Simulation summary

Crystal  Space group  Case  Functional  Remark  Result
As3 Ga2 In1  Cc  -  r2SCAN+rVV10  -  EFG V_zz (In) 1.14 ×10²¹ V/m²; indium electric field gradient (EFG) asymmetry parameter 0.60; absolute value of the nuclear quadrupole coupling constant of indium 21.2 MHz; highest NQR transition frequency for In 3.44 MHz
amorphous Sc0.7Ti0.3O1.65 on 4H-SiC  -  -  r2SCAN with hybrid band edges  a learned potential made the glass  VBO (barrier for holes) 2.135 eV
Cu5 In7 Mg1  Imm2  -  r²SCAN  -  theoretical band-gap energy 0.00 eV
Ba3CdU2S9  P-3m1  -  r2SCAN+rVV10  -  modulus of the U atomic spin moment with SO coupling 1.05 μB
Co4 Ga1 Mn3  I4/mmm  -  r²SCAN  -  largest atomic magnetic moment 3.12 μB; saturation magnetisation μ_0M_s 1.55 T; absolute DOS spin polarization at E_F 72 %
Ir1 O7 Y3  P21/m  -  r²SCAN  -  closest Ir–O contact distance 1.91 Å; closest Y–O contact distance 2.19 Å
As1 Li1 Se2  P1  -  r²SCAN  -  electron effective mass at 4° from the b axis 0.17 m₀; a-axis electron effective mass 0.30 m₀; effective mass of electrons at an angle of 4° to the normal of the ab plane 2.7 m₀
Cu2 Hf2 In2 S1 Se5  Pm  -  r²SCAN  -  hole effective mass m_h* harmonically averaged over directions 0.340 m₀; formation energy referenced to the P21/m phases of InCuHfSe3 and InCuHfS3 2.810 meV per atom
Ca4 Pd1  Pm-3m  -  HSE  -  lowest Γ-point phonon frequency excluding acoustic modes (imaginary reported as negative) 55.99 cm-1
Au1 Nb1 Ru1  Cmcm  -  r²SCAN  -  reflectivity (450 nm) 60 %; reflectivity (550 nm) 60 %; reflectivity (633 nm) 61 %; reflectivity (650 nm) 61 %
Ru2 Se4 Sn1  Pc  -  r2SCAN+rVV10  -  theoretical band-gap energy 0.00 eV
Ge1 Sc2 Te4  C2/m  As_Ge center  r2SCAN+rVV10 with HSE06 band edges  further charges may be stable  (+1/−1) charge transition level above the VBM 0.57 eV; (+1/−1) charge transition level below the CBM 0.23 eV